Computed values

AgCuHgSnS4 [I-4]
functional: r²SCAN with spin–orbit coupling
remark: The undoped crystal's own electrons and holes change the coefficient by 10 μV/K or more up to 10¹⁹ per cm³ at 300 K, up to 10²⁰ at 600 K and up to 10²⁰ at 900 K, and the second set's often at heavier doping and lower temperature too. Those values, of which some even have their sign reversed, hang on the gap, and on giving electrons and holes the same relaxation time. r2SCAN usually makes a gap too narrow. HSE06 gives these bands a gap of 0.72 eV
equilibrium electron-hole pair density of the undoped crystal at 300 K: 1.1e+18 cm⁻³
equilibrium electron-hole pair density of the undoped crystal at 600 K: 6.5e+18 cm⁻³
equilibrium electron-hole pair density of the undoped crystal at 900 K: 1.8e+19 cm⁻³

Ag2Si2O5 [Pbcn]
functional: r²SCAN with spin–orbit coupling
equilibrium electron-hole pair density of the undoped crystal at 900 K: 9.9e+15 cm⁻³

Mg3Cu2Zn2P4 [P-3m1]
functional: HSE06 with spin–orbit coupling
equilibrium electron-hole pair density of the undoped crystal at 300 K: 1.9e+18 cm⁻³
equilibrium electron-hole pair density of the undoped crystal at 600 K: 1.6e+19 cm⁻³
equilibrium electron-hole pair density of the undoped crystal at 900 K: 4e+19 cm⁻³

wurtzite indium phosphide
functional: HSE06 with spin–orbit coupling
equilibrium electron-hole pair density of the undoped crystal at 900 K: 1.8e+15 cm⁻³